Computed values

Crystal, Functional, Interface energy [J/m²]
VP/c-BN(110) interface, DFT-r2SCAN, 3.88